Computed values

At the DFT-HSE06 level, Zn₇Be₅Si₆O₂₄ (P1, no. 1) shows a computed lowest direct bandgap of 5.65 eV and an energy relative to competing phases of 37 meV atom⁻¹.